Simulation summary

[derived from AMSET without the carriers' screening of phonons (r2SCAN's bands fitted to HSE06's, with spin-orbit coupling), and from the phonons' Boltzmann equation (r2SCAN)] SnKSb (P63mc): peak figure of merit with holes at 600 K for the lattice scaled from 300 K = 0.495
[derived from AMSET without the carriers' screening of phonons (r2SCAN's bands fitted to HSE06's, with spin-orbit coupling), and from the phonons' Boltzmann equation (r2SCAN+rVV10)] zinc indium sulfide (ZnIn2S4) (R3m): peak figure of merit with holes at 600 K for the lattice scaled from 300 K = 0.241